Ru₂CoRh (space group Pmm2, #25)
functional: GGA-PBEsol
remark: not the ground state
volume of the conventional unit cell: 50.64 Å³
number of formula units Z: 1

CuSbSe (space group Pnma, #62)
functional: r²SCAN
unit cell volume: 297.6 Å³
number of formula units Z: 4

MoBTe₃ (space group P3̄m1, #164)
functional: r2SCAN+D4
unit cell volume: 239.4 Å³
number of atoms in the cell: 10

SnGe3C4 (space group Pm)
functional: GGA-PBE
volume of the unit cell (8 atoms): 109.8 Å³

In2GaAlN4 (space group I-4)
functional: PBE+D3(BJ)
conventional cell volume: 212.0 Å³
number of atoms in the cell: 16

CdHg₃Zn₄S₈ (space group P3m1, #156)
functional: LDA
unit cell volume: 344.4 Å³
number of formula units Z: 1
volume per atom: 21.53 Å³

Ti₃SnSe₈ (space group P3̄m1, #164)
functional: PBE+D3(BJ)
unit cell volume: 264.9 Å³
number of formula units Z: 1

half-Heusler ZrRuTe
functional: WC
cell volume (12 atoms): 249.1 Å³

VPd₁₂Bi₃ (space group P4/mmm, #123)
functional: r²SCAN
unit cell volume: 265.6 Å³
number of atoms in the cell: 16

KCu₂S₂ (space group P3̄m1, #164)
functional: r²SCAN
unit-cell volume: 96.25 Å³
number of atoms in the cell: 5
volume per atom: 19.25 Å³

ScNi2Si2 (space group I4/mmm)
functional: SevenNet-0 (machine-learned potential)
volume of the conventional unit cell: 139.3 Å³
number of atoms in the cell: 10

Sr₂AlTaO₆ (space group C2/m, #12)
functional: HSE
cell volume (20 atoms): 235.3 Å³